Calculated properties

* CaNi2PaO6 in P21: r²SCAN+U net spin magnetisation including spin-orbit coupling 1.00 μB per formula unit
* BiAu2La5 in #140: DFT-r2SCAN net spin magnetisation including spin-orbit coupling 1.10 μB per formula unit
* HfCr2CP in Cmcm: DFT-r2SCAN net spin magnetisation including spin-orbit coupling 0.69 μB per formula unit
* Am3SbO7 in #2: DFT-r2SCAN net spin magnetisation including spin-orbit coupling 17.51 μB per formula unit
* AgPtCa6Sr2 in #225: DFT-r2SCAN net spin magnetisation including spin-orbit coupling 0.48 μB per formula unit
* Tl2ScNb6Cl18 in R-3: DFT-r2SCAN net spin magnetisation including spin-orbit coupling 0.99 μB per formula unit
* InIrY3 in #69: DFT-r2SCAN net spin magnetisation including spin-orbit coupling 0.18 μB per formula unit
* Al3PtY4 in #25: DFT-r2SCAN net spin magnetisation including spin-orbit coupling 0.50 μB per formula unit